Calculated properties

formula & symmetry & functional & remark & result \\
\hline
Sr$_2$Zn$_2$Br & P6$_3$/mmc & PBEsol & - & cell volume per atom 28.2 A^3/atom \\
arsenic anhydride & C2/c & HSE06 & - & computed bandgap 3.88 eV \\
magnesium dimolybdate & R$\bar{3}$m & r2SCAN & - & theoretical density 2.61 g/cm³; energy relative to the most stable decomposition products 21 meV atom⁻¹; atomization energy per atom 5.59 eV atom⁻¹ \\
Cs$_2$NiO$_3$ & C2/m & r2SCAN+rVV10 & - & max. atomic moment 1.93 Bohr magnetons; saturation magnetization 0.00 T; E(lowest non-FM order) − E(FM) -3.2 meV per magnetic atom \\
Na$_5$Mg$_2$AlF$_{12}$ & R3 & r2SCAN & - & total magnetic moment per atom 0.00 Bohr magnetons per atom \\
cubic perovskite SrNbO$_3$ & - & r2SCAN & - & spin polarization of the current (negative for minority spin) 0.0 % \\
WS$_2$ containing 10^18.7 Nb atoms/cm³, grown at 900 °C and anion richness 0.65 (0 = anion-poor, 1 = anion-rich) & - & HSE06 defect energies in mass action & - & log10 of the hole concentration in cm⁻³ 17.58 \\
La$_2$ThO$_4$Te & P4/mmm & r2SCAN & - & total magnetic moment per atom 0.00 Bohr magnetons per atom \\
TaSbO$_4$ & Pna2$_1$ & r2SCAN & - & ion-clamped dielectric constant (r²SCAN) 5.33 \\
tetragonal yttrium(III) phosphate & - & HSE06 & - & total magnetic moment per atom 0.00 Bohr magnetons per atom \\
ZrTiTc$_2$ & Fm$\bar{3}$m & r2SCAN & - & cell volume per atom 16.2 A^3/atom \\
K$_8$Te$_3$Se & Pm$\bar{3}$m & PBEsol+D3(BJ) & doubtful & harmonic average of the effective mass of holes over crystal directions 2.411 mₑ \\